ScRh$_3$ in Pm-3m, #221 by AM05 → cell volume (Z = 1) 57.80 Å³
Ta3NbSn2O12 in P1 by GGA-PBEsol → cell volume 232.1 Å³, number of formula units Z 1
CsRbAu$_2$Br$_2$F$_4$ in Cm, #8 by WC (remark: doubtful: it relaxed to a cell whose proportions differ from the given one's by over 8%) → cell volume 493.1 Å³, number of formula units Z 2, volume per atom 24.65 Å³
FeCo$_2$Ir$_2$ZnGa$_2$ in P4mm, #99 by HISS (remark: doubtful) → cell volume 105.8 Å³, number of atoms in the cell 8
C$_{14}$H$_{18}$Au$_2$Cl$_4$N$_2$ in C2/m, #12 by PET-OMat-S+D3(BJ) (machine-learned potential) → cell volume 896.7 Å³, number of atoms in the cell 80, volume per atom 11.21 Å³
Sc$_3$MoO$_6$ in R-3, #148 by r2SCAN+U+rVV10 → cell volume (hexagonal axes, 60 atoms) 718.2 Å³
Cs2AcLaS4 in P2/m by r2SCAN+SOC → cell volume (8 atoms) 272.6 Å³
Cs$_2$FBr in P4/mbm, #127 by vdW-DF-C09 → cell volume 258.7 Å³, number of formula units Z 2, volume per atom 32.34 Å³
TaIrNiZn in I-4m2, #119 by PET-OMat-S (machine-learned potential) → cell volume 113.6 Å³, number of atoms in the cell 8
Cu3GaHfSe4 in P-43m by r²SCAN → cell volume (9 atoms) 219.4 Å³
Y3Ag8 in C2/m by GGA-PBEsol → cell volume 432.4 Å³, number of formula units Z 2
RbPbInBr$_6$ in P-31c, #163 by r2SCAN+rVV10 → cell volume 673.4 Å³, number of atoms in the cell 18, volume per atom 37.41 Å³
Heusler ScCu2In in Fm-3m by LDA → cell volume 243.7 Å³, number of atoms in the cell 16, volume per atom 15.23 Å³
Mg4Au3Ge in R-3m by r²SCAN → cell volume (hexagonal axes, 24 atoms) 424.7 Å³
Ca$_6$P$_3$O in Cmc2$_1$, #36 by r2SCAN+rVV10 → cell volume 1021 Å³, number of formula units Z 4, volume per atom 25.53 Å³
Li$_2$Al$_2$W$_3$TeO$_{16}$ in P1, #1 by r²SCAN → cell volume 248.4 Å³, number of formula units Z 1
FeZrOF$_5$ in Pmc2$_1$, #26 by GGA-PBE → cell volume 223.2 Å³, number of formula units Z 2
Hf3ZrAs4 in P3m1 by r²SCAN → cell volume (8 atoms) 159.5 Å³, volume per atom 19.94 Å³
BiAuO$_2$ in P2$_1$/m, #11 by r2SCAN+rVV10 → cell volume 136.8 Å³, number of formula units Z 2
HfZr$_4$O$_{10}$ in R-3m, #166 by GGA-PBEsol → cell volume (hexagonal axes, 45 atoms) 489.3 Å³
Ti$_2$TaMo$_3$ in Pm, #6 by GGA-PBEsol → cell volume 94.75 Å³, number of formula units Z 1
CrTi$_2$O$_6$ in I4$_1$/amd, #141 by r²SCAN → cell volume 400.0 Å³, number of formula units Z 4
Zr$_5$Ni$_3$B in P6$_3$/mcm, #193 by GGA-PBE → cell volume (18 atoms) 302.2 Å³, volume per atom 16.79 Å³
CoNi$_2$Si$_6$ in I4/mmm, #139 by GGA-PBEsol → cell volume 229.4 Å³, number of atoms in the cell 18
Cd$_5$ZnO$_6$ in P31m, #157 by r²SCAN → cell volume (12 atoms) 185.0 Å³, volume per atom 15.42 Å³
rock-salt TiC in Fm-3m by r²SCAN → cell volume (8 atoms) 81.36 Å³
Al$_2$Co in I4$_1$/amd, #141 by GGA-PBEsol → cell volume 163.7 Å³, number of formula units Z 4
LaAlWO$_6$ in P312, #149 by PET-OMat-S (machine-learned potential) → cell volume 118.8 Å³, number of atoms in the cell 9
Ti$_5$Mo in P-3m1, #164 by HSEsol+SOC → cell volume (Z = 1) 96.36 Å³
aluminum vanadate in Cmcm, #63 by HSE → cell volume 259.1 Å³, number of atoms in the cell 24
Zn4ZrSb2As2 in P4/mmm by GGA-PBE → cell volume 206.5 Å³, number of atoms in the cell 9
Hg3Bi2 in P-3m1 by PET-OMAD-S (machine-learned potential) (remark: doubtful: it relaxed to a cell whose proportions differ from the given one's by over 8%) → cell volume (5 atoms) 144.2 Å³